Simulation summary

Formula  Symmetry  System  Functional  Result
MgRu₂O₈  #1  -  r2SCAN+rVV10  mean Bader basin volume (Mg) 5.1 Å³; mean Bader basin volume (Ru) 11.4 Å³; mean Bader basin volume (O) 17.3 Å³
GeRuSe  #31  electron transport  HSE06 + spin-orbit coupling  highest power factor over relaxation time (300 K) 8.0 ×10¹⁰ W/(m K² s); highest power factor over relaxation time (600 K) 24 ×10¹⁰ W/(m K² s); highest power factor over relaxation time (900 K) 45 ×10¹⁰ W/(m K² s)
Na₃LiCe₃S₈  #166  -  DFT (r2SCAN)  electron density of states mass 35 m_e; effective density of conduction states at 300 K 5.1e+21 per cm³; distance to the next conduction band 0.00 eV; hole mass 1.9 m_e; hole density of states mass 4.2 m_e; effective density of valence states at 300 K 2.2e+20 per cm³
epsilon-Fe2N-type W₂C  -  -  DFT (r2SCAN)  resistivity rise at 300 K 0.38 % per K; resistivity at 77 K 8.0 μΩ cm; resistivity of 8nm wire along best of three axes at 300 K 56 μΩ cm; current weighted mean free path at 300 K 2.4 nm; Drude lifetime at 300 K 4.1 fs; electronic thermal conductivity by Wiedemann Franz at 300 K 16 W/(m K)
Sr₂Rh₄GaAs₃  #115  -  DFT (r2SCAN)  elastic constant (C11) 170 GPa; elastic constant (C12) 83.3 GPa; elastic constant (C13) 102 GPa; elastic constant (C33) 177 GPa; elastic constant (C44) 56.1 GPa; elastic constant (C66) 39.7 GPa
SrAgP  #194  S_P  r2SCAN with HSE06 band edges  transition level above valence band (+1/0) 0.89 eV; transition level below conduction band (+1/0) 0.00 eV
CaBiO₂F  #11  (001) facet, top layer Bi, then O  DFT (r2SCAN)  empty surface states below conduction bottom 1.15 eV; tensile surface stress averaged over directions 2.0 N/m
Sc3PdS  Cmcm  -  DFT (r2SCAN)  shear modulus 42.5 GPa; Young's modulus 110 GPa; Poisson ratio 0.30; density 4.55 g/cm³; hydrostatic bulk modulus 91.2 GPa; universal anisotropy index 0.40
K₂Hg₂AsSb  #156  -  DFT (PBEsol)  lattice constant a 4.672 Å; lattice constant c 10.04 Å
Ta₃TeI₄Br₃  #156  -  r2SCAN+rVV10  electron mass (in the ab plane) 5.1 m_e; electron mass (along c) 0.92 m_e
Ba₂PtSn₃  #25  -  DFT (r2SCAN)  wavelength (dip in reflectance) 490 nm; reflectance (dip in reflectance) 42 %
HgZn₃Se₃S  #8  -  r2SCAN+rVV10  energy of formation -0.7 eV per atom